DFT results

At the GFN1-xTB (tight binding) level, Sn5Si3Ge2 (Cm) shows a unit cell volume of 550.5 Å³, a number of formula units Z of 2 and a volume per atom of 27.52 Å³.
According to PBE, SnPbTi2O6 (P4mm) has a conventional cell volume of 140.7 Å³ and a number of formula units Z of 1.
At the rev-vdW-DF2 level, NbSn2S3Se3 (P3m1) shows a volume of the conventional unit cell (9 atoms) of 212.1 Å³ and a volume per atom of 23.57 Å³.
According to r2SCAN, KB4CN3 (P-6m2) has a conventional cell volume of 128.2 Å³, a number of atoms in the cell of 9 and a volume per atom of 14.24 Å³.
At the r2SCAN level, Na2BiSb (Fm-3m) shows a volume of the conventional unit cell (16 atoms) of 429.6 Å³.
At the r2SCAN level, NiGeO3 (R-3) shows a cell volume V (hexagonal axes, Z = 6) of 287.7 Å³.
At the r2SCAN level, Mn10Sn3Si3 (P-62m) shows a unit-cell volume of 241.0 Å³ and a number of formula units Z of 1.
At the r2SCAN level, LiBaRh4 (P-6m2) shows a unit cell volume of 106.3 Å³ and a number of formula units Z of 1.
According to HSE03, Cu2Ag7 (P-31m) has a cell volume V of 149.5 Å³ and a number of atoms in the cell of 9.
At the r2SCAN+rVV10 level, Ni3GaP3 (I4/mmm) shows a unit cell volume of 392.6 Å³ and a number of atoms in the cell of 28.
At the SOGGA level, HgBe3S3Te (R3m) shows a cell volume V (hexagonal axes) of 434.4 Å³, a number of atoms in the cell of 24 and a volume per atom of 18.10 Å³.
According to r2SCAN+rVV10, Sr2Pd (R-3m) has a unit-cell volume (hexagonal axes, 9 atoms) of 345.1 Å³.